Simulation summary

Task: estimate the HSE06 result for vacancy-ordered double perovskite Rb2SeBr6 (Fm-3m).
Answer: volume of the unit cell 1241 Å³ and number of atoms in the cell 36